DFT results

When AlLa<sub>3</sub>N (space group P6<sub>3</sub>/mmc) is calculated with r²SCAN, the shear modulus is 37 GPa and the Young's modulus is 92 GPa.
We ran r2SCAN+rVV10 on C<sub>18</sub>H<sub>18</sub>N<sub>8</sub>NiO<sub>2</sub> (space group P-1) and found that its effective density of valence states at 300 K is 6.1e+20 per cm³, its distance to the next valence band of its spin is 0.37 eV and its distance to the valence top of the other spin is 0.38 eV.
We ran r²SCAN on DyP5 (space group P21/m) (at 600 K) and found that its median free path (heat carriers) is 37 nm, its median speed (heat carriers) is 2.9 km/s and its median lifetime (heat carriers) is 11 ps.
When SrNiZn2 (space group R-3m) is calculated with r²SCAN, the states at the Fermi level is 0.51 per eV per atom.
When MgCr4Se8 (space group F-43m) is calculated with r²SCAN, the shear modulus is 19.7 GPa, the Young's modulus is 52.3 GPa, the Poisson ratio is 0.33, the density is 5.02 g/cm³, the hydrostatic bulk modulus is 51.1 GPa and the universal anisotropy index is 0.32.
When LuO<sub>6</sub>SbSn (space group P312) is calculated with r²SCAN, the lattice thermal conductivity along a at 300 K by the Boltzmann equation in r2SCAN is 15.34 W/(m K), the lattice thermal conductivity along b at 300 K by the Boltzmann equation in r2SCAN is 15.34 W/(m K), the lattice thermal conductivity along c at 300 K by the Boltzmann equation in r2SCAN is 12.85 W/(m K), the free path beyond which half of the heat is carried at 300 K by the Boltzmann equation in r2SCAN is 77.2 nm, the mean lattice thermal conductivity with one isotope of each element at 300 K by the Boltzmann equation in r2SCAN is 14.64 W/(m K) and the share of the heat-carrying phonons' scattering that is by four-phonon collisions at 300 K by the Boltzmann equation in r2SCAN is 3.0 %.
When N<sub>i</sub> in amorphous O<sub>66.67</sub>Si<sub>33.33</sub> (mean across sites) is calculated with HSE06 (remark: this method failed its lab check; a learned potential made the glass; HSE06 spreads holes too much in silica), the transition level above valence band (+1/0) is 2.22 eV, the transition level below conduction band (+1/0) is 5.27 eV, the transition level above valence band (0/-1) is 4.78 eV, the transition level below conduction band (0/-1) is 2.71 eV, the transition level above valence band (-1/-2) is 5.96 eV and the transition level below conduction band (-1/-2) is 1.53 eV.
When CaFO<sub>3</sub>V (space group P2<sub>1</sub>/m) is calculated with r²SCAN, the density is 3.10 g/cm³, the energy above competing phases is 42 meV/atom and the cohesive energy is 5.82 eV/atom.
When Cd<sub>3</sub>MgTe<sub>4</sub> (space group I-42m) is calculated with HSE06, the theoretical band gap is 2.01 eV.
We ran HSE06 + SOC on the Al<sub>x</sub>Ga<sub>1−x</sub>P (x = 0.25)/GaP heterojunction grown on Al<sub>0.25</sub>Ga<sub>0.75</sub>P(001) and found that its electron barrier from the first layer into the second is 0.119 eV, its hole barrier from the first layer into the second is -0.158 eV, its theoretical first layer's gap is 2.239 eV and its theoretical second layer's gap is 2.200 eV.
We ran r²SCAN on Pd<sub>3</sub>Y<sub>2</sub> (space group Cmce) and found that its reflectance (450 nm) is 51 %, its reflectance (550 nm) is 47 %, its reflectance (633 nm) is 47 % and its reflectance (650 nm) is 48 %.
When O<sub>12</sub>P<sub>4</sub>RbY (space group P2<sub>1</sub>/c) is calculated with r2SCAN + SOC, the valence spin splitting is 0.00 meV, the valence spin splitting coefficient α is 0.00 eV Å, the conduction spin splitting is 0.00 meV and the conduction spin splitting coefficient α is 0.00 eV Å.